Computed values

We ran a fit to the RPA's screening (on r2SCAN's bands) on layered perovskite strontium pyroniobate (#36) and found that its screening wavenumber is 1.38 Å⁻¹.
When rhombohedral Ca3SiO5 (R3m) is calculated with a fit to the RPA's screening (on r2SCAN's bands), the screening wavenumber is 1.41 Å⁻¹.
We ran a fit to the RPA's screening (on r2SCAN's bands) on LiAlSi₂As₄ (#82) and found that its screening wavenumber is 1.19 Å⁻¹.
When MgGa2S4 (Fd-3m) is calculated with a fit to the RPA's screening (on r2SCAN's bands), the screening wavenumber is 1.28 Å⁻¹.
We ran a fit to the RPA's screening (on r2SCAN's bands) on Ca₂YbCd₂As₂Se₂ (#166) and found that its screening wavenumber is 1.21 Å⁻¹.
We ran a fit to the RPA's screening (on r2SCAN's bands) on aluminum antimonide (#186) and found that its screening wavenumber is 1.12 Å⁻¹.